{"compound": "CeMn(PO4)2", "space_group": "P-3m1", "method": "r²SCAN+U", "Bader partial charge averaged over Ce sites [e]": 2.51, "Bader partial charge averaged over Mn sites [e]": 1.68, "Bader partial charge averaged over P sites [e]": 3.89, "Bader partial charge averaged over O sites [e]": -1.50}
{"compound": "MoO₁₂W₃", "space_group": "I4mm, #107", "system": "(110) plane strained biaxially by +2%, remaining dimensions unchanged", "method": "evGW0@PBEsol", "calculated bandgap energy [eV]": 1.4}
{"compound": "NaBBr3", "space_group": "P21/c", "method": "r²SCAN", "electronic band gap at the r2SCAN level without SOC [eV]": 4.88}
{"compound": "Co₂AlSi₂(011̄1)/Na₂PtO₂(001) interface", "method": "r²SCAN+rVV10", "remark": "this method failed a lab check: work of separation", "interface separation energy [J m-2]": 0.83}
{"compound": "Al₄O₇Zn", "space_group": "C2/c, #15", "method": "r²SCAN", "calculated E_g (direct) [eV]": 4.72}
{"compound": "O₅Ta₂", "space_group": "Cm, #8", "method": "r²SCAN", "slope of E_g versus pressure [meV/GPa]": 22.6, "calculated change in band gap per unit volumetric strain [eV]": -3.31, "calculated a_V (lowest direct gap) [eV]": -3.41, "bulk modulus (K) [GPa]": 147}
{"compound": "SrMgAlNbO6", "space_group": "F-43m", "method": "evGW0@r²SCAN", "strong-absorption onset (α = 10 μm⁻¹) [eV]": 4.958, "reflectivity at 589 nm [%]": 12.53, "refractive index at 589 nm": 2.096, "imaginary refractive index (589 nm)": 0.000, "refractive index at 193 nm": 1.590, "imaginary refractive index (193 nm)": 1.295}
{"compound": "Ba4SrGa5Sn", "space_group": "P-6m2", "method": "r²SCAN", "Ba-5d N(E_F) per eV per Ba atom": 0.23, "Sr-4d N(E_F) per eV per Sr atom": 0.27, "Ga-4s N(E_F) per eV per Ga atom": 0.017, "Ga-4p N(E_F) per eV per Ga atom": 0.29, "Sn-5s N(E_F) per eV per Sn atom": 0.005, "Sn-5p N(E_F) per eV per Sn atom": 0.38}
{"compound": "Ga₂S₃TeTl₂", "space_group": "P3m1, #156", "system": "external pressure of 2 GPa", "method": "MACE-MPA-0+D3(BJ) (machine-learned potential)", "frequency of the lowest Γ-point optical mode (negative values denote imaginary frequencies) [cm⁻¹]": 16.47}
{"compound": "Ge₄Sn₂V₆Y", "space_group": "P6/mmm, #191", "method": "r²SCAN", "tin electric field gradient (V_zz) [×10²¹ V/m²]": 4.48, "η_Q(Sn)": 0.00}
{"compound": "AgBa₂Ga₄Zn₃", "space_group": "P4̄m2, #115", "method": "r²SCAN", "formation energy from the elements [eV atom⁻¹]": -0.3}
{"compound": "Cl₆CoPt", "space_group": "C2/c, #15", "method": "r²SCAN+U+rVV10", "Co 3d electron count per atom (filled states)": 7.2, "cobalt 3d band centre (filled states only, valence band top at zero) [eV]": -2.87, "Pt 5d electron count per atom (filled states)": 8.0, "platinum 5d band centre (filled states only, valence band top at zero) [eV]": -3.60, "Cl 3p electron count per atom (filled states)": 5.4, "chlorine 3p band centre (filled states only, valence band top at zero) [eV]": -2.26}